DFT results

NdTh in R-3m by DFT-r2SCAN → plasma energy in r2SCAN 5.28 eV, resistivity at 300 K of a square wire 8 nm wide in r2SCAN 55.9 μΩ cm, phonon-limited resistivity at 77 K by Ziman's formula in r2SCAN 12.14 μΩ cm, Drude lifetime of the electrons at 300 K in r2SCAN 3.3 fs, rise of the phonon-limited resistivity with temperature at 300 K in r2SCAN 0.339 % per K, ratio of the highest to the lowest resistivity by direction 1.47